hybrid DFT (HSE06) run on CrV₂O₆ (space group C2/m) finished: calculated bandgap Eg for a single spin orientation = 4.46 eV
hybrid DFT (HSE06) run on LiAc₂MnO₆ (space group Fm3̄m) finished: calculated bandgap Eg for a single spin orientation = 4.88 eV